* Pt₅In [C2/m]: r2SCAN meta-GGA modulus of rigidity 56.8 GPa, modulus of elasticity in tension 158 GPa, Poisson ratio (ν) 0.39, ρ 19 g/cm³, modulus of hydrostatic compression 233 GPa, universal anisotropy index A^U 0.38